First-principles data

With DFT-r2SCAN, we obtain for tetragonal SnPd<sub>7</sub>As<sub>2</sub>Te<sub>2</sub> [#139] a D(E<sub>F</sub>) with spin-orbit interaction of 0.33 per eV per atom. Calculations on tetragonal Bi<sub>2</sub>SnHg [#122] with r²SCAN+rVV10 yield a D(E<sub>F</sub>) with spin-orbit interaction of 0.18 per eV per atom. Calculations on orthorhombic InRaP [#62] with r²SCAN+rVV10 yield a D(E<sub>F</sub>) with spin-orbit interaction of 0.03 per eV per atom. With DFT-r2SCAN, we obtain for tetragonal Pd<sub>2</sub>Sr<sub>3</sub>RaO<sub>4</sub>F<sub>4</sub> [#99] a D(E<sub>F</sub>) with spin-orbit interaction of 0.24 per eV per atom. Calculations on orthorhombic SnPdCe [#62] with DFT-r2SCAN yield a D(E<sub>F</sub>) with spin-orbit interaction of 0.85 per eV per atom. With DFT-r2SCAN, we obtain for monoclinic Fe<sub>2</sub>TaB<sub>2</sub> [#11] a D(E<sub>F</sub>) with spin-orbit interaction of 0.45 per eV per atom and a cohesive energy including spin-orbit coupling of 6.17 eV atom⁻¹. With r²SCAN+rVV10, we obtain for monoclinic Bi<sub>2</sub>Sn<sub>6</sub>Sr [#12] a D(E<sub>F</sub>) with spin-orbit interaction of 0.32 per eV per atom. With DFT-r2SCAN, we obtain for Au6GaSn2 [C2/m] a D(E<sub>F</sub>) with spin-orbit interaction of 0.29 per eV per atom. Calculations on monoclinic Y<sub>6</sub>SbP<sub>2</sub>S<sub>3</sub> [#12] with DFT-r2SCAN yield a D(E<sub>F</sub>) with spin-orbit interaction of 0.30 per eV per atom. With r²SCAN+rVV10, we obtain for hexagonal ordered W<sub>0.25</sub>Mo<sub>0.75</sub>TeS [#187] a D(E<sub>F</sub>) with spin-orbit interaction of 0.12 per eV per atom. With DFT-r2SCAN, we obtain for tetragonal PtRh<sub>3</sub>Sr<sub>2</sub>As<sub>4</sub> [#115] a D(E<sub>F</sub>) with spin-orbit interaction of 0.57 per eV per atom. Calculations on tetragonal ordered Hf<sub>2</sub>Sn<sub>0.5</sub>Si<sub>0.5</sub> [#124] with DFT-r2SCAN yield a D(E<sub>F</sub>) with spin-orbit interaction of 0.37 per eV per atom. With DFT-r2SCAN, we obtain for monoclinic ZnAuPd<sub>6</sub> [#12] a D(E<sub>F</sub>) with spin-orbit interaction of 0.93 per eV per atom. Calculations on orthorhombic NiBaSb<sub>2</sub> [#42] with r²SCAN+rVV10 yield a D(E<sub>F</sub>) with spin-orbit interaction of 0.58 per eV per atom. With DFT-r2SCAN, we obtain for TiNbSn2Sb2 [P4mm] a D(E<sub>F</sub>) with spin-orbit interaction of 0.34 per eV per atom. With DFT-r2SCAN, we obtain for MnAuS2 [R-3m] a D(E<sub>F</sub>) with spin-orbit interaction of 0.34 per eV per atom. Calculations on tetragonal Pt<sub>6</sub>RhRu [#123] with DFT-r2SCAN yield a D(E<sub>F</sub>) with spin-orbit interaction of 1.31 per eV per atom and a cohesive energy including spin-orbit coupling of 5.27 eV atom⁻¹. Calculations on tetragonal Pt<sub>9</sub>RuCr<sub>2</sub> [#123] with DFT-r2SCAN yield a D(E<sub>F</sub>) with spin-orbit interaction of 1.20 per eV per atom and a cohesive energy including spin-orbit coupling of 5.14 eV atom⁻¹. With DFT-r2SCAN, we obtain for orthorhombic WNb<sub>14</sub>Sb [#65] a D(E<sub>F</sub>) with spin-orbit interaction of 1.00 per eV per atom. With DFT-r2SCAN, we obtain for YRh2Sb2 [P4/nmm] a D(E<sub>F</sub>) with spin-orbit interaction of 0.51 per eV per atom. Calculations on MgAu8 [I4/mmm] with DFT-r2SCAN yield a D(E<sub>F</sub>) with spin-orbit interaction of 0.33 per eV per atom. With r²SCAN+rVV10, we obtain for orthorhombic BiLa<sub>4</sub>NSe<sub>2</sub> [#63] a D(E<sub>F</sub>) with spin-orbit interaction of 0.56 per eV per atom. With DFT-r2SCAN, we obtain for cubic AuRhMgY [#216] a D(E<sub>F</sub>) with spin-orbit interaction of 0.58 per eV per atom. Calculations on rhombohedral CuPt<sub>2</sub>La [#166] with DFT-r2SCAN yield a D(E<sub>F</sub>) with spin-orbit interaction of 0.44 per eV per atom and a cohesive energy including spin-orbit coupling of 5.27 eV atom⁻¹.